DFT results

We ran r2SCAN+U on AlV₂O₄ (aluminum vanadium oxide) (space group I4₁md) and found that its maximum altermagnetic spin splitting is 0.33 eV and its mean altermagnetic spin-splitting energy ⟨ΔE⟩ is 0.055 eV.